DFT results

MgZnTeSe (R3m), neutral magnesium-site vacancy, Mg-rich / r²SCAN+rVV10 / E_f: 4.50 eV
crystalline HfTiN2 on amorphous ZrO2 / r2SCAN meta-GGA (remark: a learned potential made the glass; this method failed its lab check) / Φ_m,eff: 3.501 eV